[r²SCAN+rVV10] AgSn2Se3 (space group #12): net magnetic moment = 0.00 μB/formula unit
[DFT (LDA)] VMo2S5Se (space group #156): net moment m per formula unit = 0.00 μB
[DFT (r2SCAN)] MgTa2N3 (space group #193): net magnetic moment = 0.00 μB/formula unit
[r²SCAN+U+rVV10] CuMg2Cl6 (space group #12): total magnetic moment = 0.00 μB per formula unit
[hybrid DFT (HSE06)] CuZn2GaTe4 (space group #121): net moment m per formula unit = 0.00 μB
[r²SCAN+rVV10] Tl5Te3 (space group I4/mcm): total spin moment per formula unit = 0.00 μB
[r²SCAN+rVV10] CsCu3O2 (space group #164): net magnetic moment = 0.00 μB/formula unit
[DFT (r2SCAN)] CoNi2H2 (space group #164): total magnetic moment = 2.22 μB/formula unit